Calculated properties

r²SCAN predicts that Y3CoO6 (space group Cmc21) has a total magnetic moment per atom of 0.40 μ_B/atom.
GGA-PBEsol gives Y2PdMn3Sn4 (space group P-4m2) (on the lattice of Y2PdMn3Ga4) a total magnetic moment per atom of 0.72 μ_B/atom.
r²SCAN predicts that NbMo2Al (space group Cmmm) has a total magnetic moment per atom of 0.00 μ_B/atom.
r²SCAN predicts that GaB (space group P-1) has a total magnetic moment per atom of 0.00 μ_B/atom.